When CuKNaS₂ (Cmc2₁, No. 36) is calculated with DFT-PBEsol, the unit cell volume is 430.7 Å³ and the number of formula units Z is 4.

We ran DFT-PBEsol on Ca₂HfNbSb₄ (P2/m, No. 10) and found that its unit cell volume is 208.1 Å³ and its number of formula units Z is 1.